Q: What does r2SCAN give for monoclinic Ba5RhAu2 (C2/c)?
A: The energy above hull is 28 meV/atom, the cohesive energy is 3.29 eV/atom, the states at Fermi level is 0.70 per eV per atom, the unenhanced Sommerfeld coefficient is 13.28 mJ/(mol K²), the density is 6.24 g/cm³ and the formation energy with spin-orbit coupling is -0.479 eV/atom.

Task: estimate the PBEsol result for tetragonal TaTe4 (P4/mcc).
Answer: lowest optical phonon at the zone centre (negative if imaginary) 56.89 cm⁻¹, heat capacity at constant pressure at 300 K 122.70 J/(mol K) and entropy at 298.15 K 218.65 J/(mol K)

Q: What does r2SCAN give for orthorhombic Sr3In7Ga2 (Cmmm)?
A: The energy above hull is 80 meV/atom, the cohesive energy is 2.74 eV/atom, the states at Fermi level is 0.42 per eV per atom, the unenhanced Sommerfeld coefficient is 11.9 mJ/(mol K²) and the density is 5.99 g/cm³.

Task: estimate the r2SCAN+rVV10 result for CrO3 (P21/c).
Answer: isochoric heat capacity (50 K) 18.8 J/(mol K), isochoric heat capacity (100 K) 35.6 J/(mol K), isochoric heat capacity (200 K) 56.8 J/(mol K), isochoric heat capacity (298 K) 69.2 J/(mol K), isochoric heat capacity (600 K) 87.6 J/(mol K) and isochoric heat capacity (1000 K) 94.8 J/(mol K)
In experiments on CrO3 (Ama2), the heat capacity is 69.3 J/(mol K) (298 K).

Q: What does r2SCAN give for cubic Li2AuSn (F-43m)?
A: The energy above hull is 0.0 meV/atom, the cohesive energy is 3.01 eV/atom, the states at Fermi level is 0.24 per eV per atom, the unenhanced Sommerfeld coefficient is 2.32 mJ/(mol K²), the density is 8.05 g/cm³ and the formation energy with spin-orbit coupling is -0.559 eV/atom.

Task: estimate the r2SCAN result for orthorhombic Ni6AlB3 (Cmc21).
Answer: energy above hull 81 meV/atom, cohesive energy 5.30 eV/atom, states at Fermi level 0.41 per eV per atom, unenhanced Sommerfeld coefficient 9.6 mJ/(mol K²) and density 7.17 g/cm³

Q: What does PET-MAD, harmonic, at constant volume, on a structure that the potential relaxed and DFT didn't give for CuPdTe3 (P-3m1)?
A: The harmonic heat capacity at 298 K by a learned potential is 121.0 J/(mol K).

Q: What does PBEsol+DMFT give for cubic MgNiPtZn (F-43m)?
A: The electronic heat capacity coefficient γ is 5.560 mJ/(mol K²).

Q: What does r2SCAN give for orthorhombic EuFe2Al8 (Pbam)?
A: The energy above hull is 0.0 meV/atom, the cohesive energy is 3.98 eV/atom, the states at Fermi level is 0.38 per eV per atom, the unenhanced Sommerfeld coefficient is 9.9 mJ/(mol K²) and the density is 4.41 g/cm³.

Q: What does r2SCAN+U give for monoclinic Ca2Co(BO3)2 (C2/m)?
A: The vibrational entropy (50 K) is 9 J/(mol K), the vibrational entropy (100 K) is 43 J/(mol K), the vibrational entropy (200 K) is 123 J/(mol K), the vibrational entropy (298 K) is 190 J/(mol K), the vibrational entropy (600 K) is 340 J/(mol K) and the vibrational entropy (1000 K) is 468 J/(mol K).

Q: What does r2SCAN give for triclinic Cu6AuAl2 (P-1)?
A: The energy above hull is 28 meV/atom, the cohesive energy is 3.95 eV/atom, the states at Fermi level is 0.27 per eV per atom, the unenhanced Sommerfeld coefficient is 5.76 mJ/(mol K²), the density is 9.15 g/cm³ and the formation energy with spin-orbit coupling is -0.179 eV/atom.

Task: estimate the r2SCAN+rVV10 result for Al4SbAs3 (P-43m).
Answer: volume at 300 K 24.41 Å³/atom, density at 300 K 3.86 g/cm³, static bulk modulus 71 GPa, bulk modulus at 0 K 70 GPa, bulk modulus at 300 K 70 GPa and heat capacity at constant pressure at 300 K 177.6 J/(mol K)

Task: estimate the PBEsol+DMFT result for tetragonal Y5FeAg4 (P4/mmm).
Answer: electronic heat capacity coefficient γ 31.03 mJ/(mol K²)

Task: estimate the r2SCAN result for CoFeS3 (Cmc21).
Answer: energy above hull 118 meV/atom, cohesive energy 4.07 eV/atom, states at Fermi level 0.25 per eV per atom, unenhanced Sommerfeld coefficient 2.95 mJ/(mol K²) and density 5.23 g/cm³

Q: What does r2SCAN, quasi-harmonic to first order, at constant pressure, with the electrons' part, if any give for trigonal Sc3Ni5Cu7Cd3 (P3m1)?
A: The heat capacity at constant pressure at 300 K by r2SCAN is 441 J/(mol K).

Task: estimate the PBEsol+DMFT result for tetragonal Ta4RhFe3 (P4/mmm).
Answer: electronic heat capacity coefficient γ 72.608 mJ/(mol K²)

Q: What does PBEsol+DMFT give for CuNb2Sb3 (P-4m2) (-1.5% uniaxial strain along [001])?
A: The electronic heat capacity coefficient γ is 9.072 mJ/(mol K²).

Q: What does r2SCAN give for tetragonal Zr2Pd2InBi (I-42d)?
A: The isochoric heat capacity (50 K) is 51.0 J/(mol K), the isochoric heat capacity (100 K) is 106.2 J/(mol K), the isochoric heat capacity (200 K) is 136.8 J/(mol K), the isochoric heat capacity (298 K) is 143.4 J/(mol K), the isochoric heat capacity (600 K) is 148.2 J/(mol K) and the isochoric heat capacity (1000 K) is 148.8 J/(mol K).

Task: estimate the r2SCAN+rVV10 result for monoclinic Ba3Ag2As4 (C2/m).
Answer: energy above hull 51 meV/atom, cohesive energy 3.72 eV/atom, states at Fermi level 0.10 per eV per atom, unenhanced Sommerfeld coefficient 2.07 mJ/(mol K²) and density 6.14 g/cm³

Q: What does r2SCAN give for Ni9RuAl2 (P4/mmm)?
A: The energy above hull is 36 meV/atom, the cohesive energy is 4.86 eV/atom, the states at Fermi level is 0.72 per eV per atom, the unenhanced Sommerfeld coefficient is 20.3 mJ/(mol K²) and the density is 8.46 g/cm³.

Q: What does r2SCAN+rVV10 give for glassy Si0.68Ca0.32O1.26N0.28 (remark: a learned potential made the glass)?
A: The vibrational entropy at 300 K is 1.86 k_B per atom and the zero-point energy is 93.6 meV/atom.

Task: estimate the r2SCAN result for orthorhombic K2PdS2 (Immm).
Answer: vibrational entropy (50 K) 19.5 J/(mol K), vibrational entropy (100 K) 61.0 J/(mol K), vibrational entropy (200 K) 127.5 J/(mol K), vibrational entropy (298 K) 172.5 J/(mol K), vibrational entropy (600 K) 257.0 J/(mol K) and vibrational entropy (1000 K) 320.0 J/(mol K)

Q: What does r2SCAN+rVV10 give for monoclinic LiAuI4 (P21/c)?
A: The vibrational entropy (50 K) is 66.0 J/(mol K), the vibrational entropy (100 K) is 136.8 J/(mol K), the vibrational entropy (200 K) is 228.6 J/(mol K), the vibrational entropy (298 K) is 286.2 J/(mol K), the vibrational entropy (600 K) is 389.4 J/(mol K) and the vibrational entropy (1000 K) is 465.0 J/(mol K).

Q: What does r2SCAN give for orthorhombic LaRhSn2 (Cmcm)?
A: The energy above hull is 0.0 meV/atom, the cohesive energy is 4.82 eV/atom, the states at Fermi level is 0.45 per eV per atom, the unenhanced Sommerfeld coefficient is 4.20 mJ/(mol K²), the density is 8.17 g/cm³ and the formation energy with spin-orbit coupling is -0.844 eV/atom.